Computed values

DFT (r2SCAN) predicts that BaAuSnGe2 (I4mm) has a mean net atomic charge of Ba from Bader analysis of 1.31 e, a mean net atomic charge of Au from Bader analysis of -0.87 e, a mean net atomic charge of Sn from Bader analysis of -0.03 e and a mean net atomic charge of Ge from Bader analysis of -0.20 e.

DFT (r2SCAN) predicts that Mg16PtAl12 (No. 8) has a shear modulus of 27.9 GPa, a Young's modulus of 72.0 GPa, a Poisson coefficient of 0.29, a D_calc of 2.69 g/cm3, a bulk modulus B of 56.7 GPa and an A^U of 0.26.